Simulation summary

Compound & Space group & Theory & Result \\
\hline
Sr2As2O2Se3 & C2/m & r²SCAN & cell volume V (Z = 2) 401.7 Å³ \\
Sc8SnGe3N2 & Amm2 & r²SCAN & unit-cell volume 526.9 Å³; number of formula units Z 2; volume per atom 18.82 Å³ \\
HgCP2 & P21/c & optPBE-vdW & unit cell volume (16 atoms) 404.8 Å³ \\
CdZn4Se5 & I-4m2 & GGA-PBE & unit cell volume 495.1 Å³; number of atoms in the cell 20 \\
TaNbWC3 & Fmm2 & GGA-PBEsol & conventional cell volume 257.2 Å³; number of formula units Z 4 \\
Ni2SiO4 & Fd-3m & HSE06 & volume of the unit cell (56 atoms) 520.8 Å³ \\
LaNiSi & I41md & r²SCAN & volume of the conventional unit cell (12 atoms) 245.1 Å³; volume per atom 20.43 Å³ \\
CaMg2Sb2 & P-3m1 & PET-OMAD-S (machine-learned potential) & volume of the conventional unit cell (5 atoms) 138.4 Å³ \\
HfTiN2 & P4/mmm & LAK & cell volume V 43.55 Å³; number of formula units Z 1; volume per atom 10.89 Å³ \\
GaAlAsSb & R3m & PET-OMAD-S+D3(BJ) (machine-learned potential) & conventional cell volume (hexagonal axes, 12 atoms) 297.4 Å³ \\
LaY2NC2 & P-3m1 & MACE-MPA-0 (machine-learned potential) & unit cell volume 103.5 Å³; number of atoms in the cell 6 \\
LiTcB4 & Immm & r²SCAN & volume of the unit cell 97.20 Å³; number of formula units Z 2 \\